According to Boltzmann equation in PBEsol, zinc beryllium telluride (ZnBeTe$_{2}$) (space group P-4m2) (temperature: 300) has a mean lattice thermal conductivity at 300 K by the Boltzmann equation in PBEsol of 21.15 W/(m K), a lattice thermal conductivity in its worst direction at 300 K by the Boltzmann equation in PBEsol of 18.26 W/(m K), a ratio of the best direction's lattice thermal conductivity to the worst's at 300 K by the Boltzmann equation in PBEsol of 1.24, a mean width of the phonons, as a share of their frequency, at 300 K by the Boltzmann equation in PBEsol of 0.53 % and a share of the lattice thermal conductivity that is tunnelling between modes at 300 K by the Boltzmann equation in PBEsol of 0.18 %.